r2SCAN+rVV10 run on PdC (space group P-3, No. 147) finished: cell volume = 846.0 Å³, number of formula units Z = 36